Calculated properties

HSE06 gives PbLa2ZrO7 (Imma) a calculated VBM–CBM gap of 3.4 eV.
r2SCAN predicts that Li6BeZrF12 (I41/amd) has a minimum beryllium–fluorine bond distance d_min of 1.57 angstrom, a minimum lithium–fluorine bond distance d_min of 1.81 angstrom and a minimum zirconium–fluorine bond distance d_min of 2.07 angstrom.